[r2SCAN] AgCa2Zn7 (space group P-4m2, No. 115): hull distance = 37 meV/atom, E_coh per atom = 1.97 eV atom⁻¹, electronic density of states at the Fermi level N(EF) = 0.45 per eV per atom, γ_bare = 10.7 mJ/(mol K²), crystallographic density Dx = 5.67 g/cm³
[r2SCAN] AuNNb3 (space group Cmcm, No. 63): hull distance = 56 meV/atom, E_coh per atom = 6.15 eV atom⁻¹, electronic density of states at the Fermi level N(EF) = 0.61 per eV per atom, γ_bare = 7.25 mJ/(mol K²), crystallographic density Dx = 10.62 g/cm³, heat of formation with spin-orbit effects included = -0.670 eV atom⁻¹
[r2SCAN] CsIO3 (cesium iodate) (space group R3m, No. 160): Cv(50 K) = 45.0 J/(mol K), Cv(100 K) = 69.5 J/(mol K), Cv(200 K) = 91.0 J/(mol K), Cv(298 K) = 102.5 J/(mol K), Cv(600 K) = 117.0 J/(mol K), Cv(1000 K) = 121.5 J/(mol K)
[r2SCAN] α-AlF3 (space group R-3c): average linear thermal expansion coefficient at 300 K = 17.43 ×10⁻⁶ K⁻¹, α⊥c(300 K) = 25.36 ×10⁻⁶ K⁻¹, linear thermal expansion coefficient parallel to the c axis at 300 K = 1.549 ×10⁻⁶ K⁻¹, thermodynamic Grüneisen parameter γth at 300 K = 0.708, Cp(300 K) = 74.08 J/(mol K), entropy S at T = 298.15 K = 64.24 J/(mol K); vs experiment: heat capacity 75.1 J/(mol K) (298 K), standard entropy 66.44 J/(mol K) (298 K)
[r2SCAN] AsCaTi (space group P4/nmm, No. 129): hull distance = 78 meV/atom, E_coh per atom = 4.23 eV atom⁻¹, electronic density of states at the Fermi level N(EF) = 0.13 per eV per atom, γ_bare = 0.90 mJ/(mol K²), crystallographic density Dx = 4.27 g/cm³
[a learned potential, harmonic, at constant volume, without any electrons' part, on a structure that the potential relaxed and DFT didn't] Ga4N3 (space group C2/m, No. 12): constant-volume heat capacity CV at 298 K (MLIP, harmonic approximation) = 137.2 J/(mol K)
[r2SCAN] AgBa8Pt2Rh (space group P2/m, No. 10): hull distance = 18 meV/atom, E_coh per atom = 3.46 eV atom⁻¹, electronic density of states at the Fermi level N(EF) = 0.35 per eV per atom, γ_bare = 9.7 mJ/(mol K²), crystallographic density Dx = 5.25 g/cm³, heat of formation with spin-orbit effects included = -0.438 eV atom⁻¹
[r2SCAN] VIrGe (space group F-43m): Cv(50 K) = 14.1 J/(mol K), Cv(100 K) = 39.6 J/(mol K), Cv(200 K) = 62.1 J/(mol K), Cv(298 K) = 68.7 J/(mol K), Cv(600 K) = 73.2 J/(mol K), Cv(1000 K) = 74.1 J/(mol K)